Computed values

formula & symmetry & functional & result \\
\hline
C16H20CoMo6N6O22 & P-1 & DFT-HSE06 & calculated band gap of the monolayer 2.75 eV \\
monoclinic IrPbAg₂Br₈ & P2/m & r²SCAN+rVV10 & calculated band gap of the monolayer 0.00 eV \\
monoclinic BiLiI₄ & P2/m & DFT-HSE06 & calculated band gap of the monolayer 2.84 eV \\
BiTaF8 & P21/m & DFT-HSE06 & calculated band gap of the monolayer 6.69 eV \\
trigonal ordered CaI₀.₅Br₁.₅ & P3̄m1 & DFT-HSE06 & calculated band gap of the monolayer 5.65 eV \\
monoclinic MoNbTe₄ & Pm & r²SCAN+rVV10 & calculated band gap of the monolayer 0.24 eV; calculated minimum direct band gap of the monolayer 0.34 eV; calculated energy gap of an isolated layer including spin–orbit effects 0.22 eV \\
orthorhombic VCoSe₃ & Ama2 & DFT-HSE06 & calculated band gap of the monolayer 1.14 eV \\
Cu2Te & C2/m & r²SCAN+rVV10 & calculated band gap of the monolayer 0.00 eV \\
orthorhombic SnS (tin(II) sulfide) & Cmcm & DFT-HSE06 & calculated band gap of the monolayer 2.51 eV \\
rhombohedral Hf₃MnSe₈ & R3̄m & r²SCAN+rVV10 & calculated band gap of the monolayer 0.00 eV \\
PdPtSe4 & P2/m & r²SCAN+rVV10 & calculated band gap of the monolayer 0.88 eV; calculated minimum direct band gap of the monolayer 1.18 eV; calculated energy gap of an isolated layer including spin–orbit effects 0.69 eV \\
monoclinic UOI & C2/m & r²SCAN+rVV10 & calculated band gap of the monolayer 0.86 eV; calculated minimum direct band gap of the monolayer 0.87 eV; calculated energy gap of an isolated layer including spin–orbit effects 0.78 eV \\